Computed values

- orthorhombic SnSe (space group No. 62): r2SCAN+rVV10 volume of the conventional unit cell 218.4 Å³, number of formula units Z 4, volume per atom 27.30 Å³
- corundum-type Mg4Ta2O9 (space group P-3c1): r²SCAN unit cell volume (Z = 2) 322.3 Å³, volume per atom 10.74 Å³
- MgZnCdSe2Te (space group No. 36): MACE-MPA-0 (machine-learned potential) volume of the conventional unit cell 696.1 Å³, number of formula units Z 4, volume per atom 29.00 Å³
- CuHg2InTe4 (space group No. 8): mBEEF volume of the unit cell (Z = 2) 518.3 Å³
- Mg5Li (space group No. 189): PET-OMAD-S (machine-learned potential) unit cell volume 130.6 Å³, number of formula units Z 1
- Cu2FeAlO4 (space group No. 149): GGA-PBEsol (remark: doubtful: the cell isn't fully relaxed) cell volume V 244.7 Å³, number of atoms in the cell 24
- SrCdO2 (space group I41/amd): r²SCAN unit cell volume (16 atoms) 240.3 Å³
- Sn2Si4C5Ge (space group No. 156): PET-OMat-S (machine-learned potential) unit cell volume (Z = 1) 167.5 Å³
- AlSeBr (space group No. 62): HSE06+D3 cell volume (Z = 4) 321.6 Å³, volume per atom 26.80 Å³
- Ba2ZrNbO6 (space group No. 225): r²SCAN unit-cell volume (40 atoms) 572.5 Å³
- Fe3Co2Ni7 (space group No. 5): GGA-PBEsol cell volume V 253.9 Å³, number of atoms in the cell 24
- LaZnSi (space group No. 129): PET-OMAD-S (machine-learned potential) volume of the conventional unit cell 129.8 Å³, number of formula units Z 2
- BaP4 (space group P21/c): r²SCAN volume of the unit cell (Z = 2) 278.2 Å³
- Ca2MgIn3 (space group No. 156): GGA-PBEsol conventional cell volume 158.4 Å³, number of formula units Z 1
- La2Pt4In3 (space group No. 64): r²SCAN unit-cell volume 775.8 Å³, number of atoms in the cell 36
- Ni3Sn (space group No. 59): r²SCAN cell volume V 100.7 Å³, number of atoms in the cell 8
- InScAl6N8 (space group No. 156): r2SCAN+SOC cell volume 183.9 Å³, number of formula units Z 1
- HfZr2Ti3Nb3Pd3 (space group No. 35): PET-OMat-S (machine-learned potential) volume of the conventional unit cell (Z = 2) 432.0 Å³, volume per atom 18.00 Å³
- WMoSi4 (space group Cmmm): PET-MAD-S 1.6 (machine-learned potential) unit-cell volume 159.5 Å³, number of formula units Z 2
- RbLaS2 (space group R-3m): HSEsol cell volume V (hexagonal axes) 434.6 Å³, number of atoms in the cell 12
- SrSn3O4 (space group No. 190): HSE unit cell volume 291.7 Å³, number of atoms in the cell 16, volume per atom 18.23 Å³
- Li2S (space group No. 62): r2SCAN+rVV10 unit cell volume 170.9 Å³, number of formula units Z 4
- ordered MoAs0.5Sb0.5 (space group No. 187): GGA-PBEsol unit cell volume 69.71 Å³, number of atoms in the cell 4
- CaLa2Se3 (space group No. 164): r²SCAN unit cell volume (6 atoms) 166.6 Å³, volume per atom 27.77 Å³